DFT results

G₀W₀@PBEsol predicts that BaNbS3 in P63/mmc (start: PBEsol) has a G0W0 quasiparticle weight at the Fermi level (PBEsol starting point) of 0.62, a G0W0 band narrowing at the Fermi level (PBEsol starting point) of -16 % and an occupied band width W_occ (G0W0 starting from PBEsol) of 6.46 eV.